Crystal & Space group & Case & Theory & Remark & Result \\
\hline
Ba2Sr2Zn3Si5 & No. 187 & - & r2SCAN & - & mean Bader basin volume (Ba) 28.1 Å³; mean Bader basin volume (Sr) 19.8 Å³; mean Bader basin volume (Zn) 20.8 Å³; mean Bader basin volume (Si) 28.4 Å³ \\
Nb3Si & No. 82 & 600 K & r2SCAN & metallic, and in good metals electrons carry most of the heat; the lattice part leaves out scattering by electrons, so may be too high & lattice thermal conductivity within one 100 nm grain (a) 2.1 W/(m K); lattice thermal conductivity within one 100 nm grain (b) 2.1 W/(m K); lattice thermal conductivity within one 100 nm grain (c) 3.0 W/(m K) \\
Rb2KMn2F7 & No. 139 & - & HSE06 & - & calculated least direct gap 5.06 eV \\
Ni5Ir & No. 189 & - & r2SCAN & - & mean interband ε2 from 800 to 2500 nm 63 \\
NiSn3Pb & No. 20 & - & r2SCAN & - & density of states within about 0.4 eV of the Fermi level 0.477 states/eV per atom; highest zone-centre vibration of the computed cell 184.6 cm⁻¹ \\
Rb2NaAl6F21 & C2 & Al on Na's site & r2SCAN with HSE06 band edges & further charges may be stable; By its imaginary polar vibration the perfect crystal would distort at 0 K, and these numbers are for the undistorted form & transition level above valence band (+2/0) 7.59 eV; transition level below conduction band (+2/0) 1.97 eV \\
Sr3Nb2As4 & Pmn21 & - & r2SCAN & - & formation energy -1.02 eV/atom \\
Mg4MnTe4S & No. 82 & - & HSE06 & - & calculated least direct gap 3.22 eV; calculated band gap with spin-orbit coupling 3.04 eV \\
Ba2IrNbO6 & No. 186 & - & HSE06 & - & calculated band gap 3.29 eV \\
Sr5Ga2Bi6 & Pbam & - & r2SCAN+rVV10 & - & field gradient Vzz (Ga) 4.34 ×10²¹ V/m²; field gradient's asymmetry (Ga) 0.13; quadrupole coupling size (Ga) 18.0 MHz; highest NQR line (Ga) 9.01 MHz \\
ScSbTe3 & Pnma & holes & HSE06 + SOC & - & highest power factor over relaxation time (300 K) 6.2 ×10¹⁰ W/(m K² s); highest power factor over relaxation time (600 K) 14 ×10¹⁰ W/(m K² s); highest power factor over relaxation time (900 K) 20 ×10¹⁰ W/(m K² s) \\
LuCrO4 & No. 98 & - & r2SCAN+U and HSE06 & signs depend on the cell's orientation & piezoelectric strain coefficient (d14) -2.3 pC/N \\
HfPdCu & I4mm & - & HSE06 & - & calculated band gap 0.00 eV \\
SrTi2Bi2O & P4/mmm & - & r2SCAN & - & elastic constant (C11) 137 GPa; elastic constant (C12) 60.6 GPa; elastic constant (C13) 39.4 GPa; elastic constant (C33) 87.9 GPa; elastic constant (C44) 17.1 GPa; elastic constant (C66) 44.4 GPa \\
AlP0.25As0.75/GaP0.8125As0.1875 interface on a (001) In0.125Ga0.875P substrate & - & - & HSE06 + SOC & - & electron barrier from the first layer into the second 0.497 eV; hole barrier from the first layer into the second -0.204 eV; calculated first layer's gap 1.795 eV; calculated second layer's gap 2.088 eV \\
Sr3Pd2Au3 & Cmcm & - & r2SCAN & - & ratio of the second-greatest to the greatest of the three principal plasma energies 0.81; share of sunlight that a flat surface absorbs 49 %; transmittance of daylight through a film 10 nm thick 42 %; plasmonic quality −ε1/ε2 at 633 nm 0.21; reflectance at 633 nm 48 %; contrast of the reflectance between polarisations at 633 nm 13 points \\
Ba3Ta2Se8 & No. 3 & - & r2SCAN+rVV10 & - & hole mass (along b) 0.57 m_e; hole mass (at 11° from a) 0.79 m_e; hole mass (at 11° from the normal to the ab plane) 2.1 m_e \\
ZrMo & No. 129 & - & r2SCAN & - & plasma frequency 5.23 eV; rms Fermi velocity 4.76 ×10⁵ m/s; resistivity times mean free path 9.09 ×10⁻¹⁶ Ω m²; lowest plasma frequency 4.36 eV; highest plasma frequency 5.62 eV; resistivity times mean free path along best axis 7.77 ×10⁻¹⁶ Ω m² \\
YbCrSb & No. 129 & - & r2SCAN+rVV10 & - & magnetic moment 0.00 μB/atom \\
C16H48Si8 & No. 2 & - & r2SCAN+rVV10 shifted to the HSE06 gap & - & refractive index at long wavelengths 1.73; electronic permittivity 3.00; refractive index at 589 nm 1.77; birefringence at long wavelengths 0.053; birefringence at 589 nm 0.067; Abbe number 27 \\
Sn3S5Te & P31m & - & vdW-DF-C09 & doubtful: it relaxed to a cell whose proportions differ from the given one's by over 8% & lowest optical phonon at the zone centre (negative if imaginary) 52.85 cm⁻¹ \\
Ga5P3Se3 & No. 25 & - & HSE06 + SOC & - & undoped conductivity over relaxation time (a, 900 K) 0.00063 ×10¹⁸ per Ω m s; undoped conductivity over relaxation time (b, 900 K) 0.00018 ×10¹⁸ per Ω m s; undoped conductivity over relaxation time (c, 900 K) 0.00026 ×10¹⁸ per Ω m s \\
TiSnS2Se2 & P3m1 & - & HSE12 & - & calculated widest gap near the Fermi level 1.073 eV; calculated gap between filled and empty levels 1.073 eV \\
Bi3FeO6 & No. 36 & - & HSE06 & - & electronic permittivity 5.64; refractive index 2.37; birefringence 0.091; reflectance below the gap 0.166; electronic polarisability 22.4 Å³ per formula unit \\
SrCa3Te2S2 & No. 65 & - & r2SCAN & - & volume 29.2 Å³/atom \\
HfTaSi & No. 46 & - & BEEF-vdW & - & formation energy -0.64 eV/atom \\
Y3TaO7 & Cmcm & (011) surface, ending in O over 2 O & r2SCAN & - & calculated gap at face 3.77 eV \\
W2TiCuAl8 & No. 149 & - & LDA & - & density of states within about 0.4 eV of the Fermi level 0.556 states/eV per atom \\
Ti3C2Cl2/1L-phosphorene contact & - & - & r2SCAN+rVV10 & - & unrelaxed work of separation 0.281 J/m²; spacing 3.385 Å; work function of the contact 4.533 eV; change of vacuum level on adding the sheet 0.097 eV \\
KAmGeS4 & No. 4 & - & r2SCAN+rVV10 & - & site moments (Am) 5.88 μB \\
MgZn4S2Se3 & R3m & - & MACE-MPA-0 (machine-learned potential) & - & volume 23.0 Å³/atom \\
Ag15P4S16Cl3 & No. 220 & - & r2SCAN & - & nearest neighbours (P–S) 2.03 Å; nearest neighbours (Ag–S) 2.52 Å; nearest neighbours (Ag–Cl) 2.64 Å \\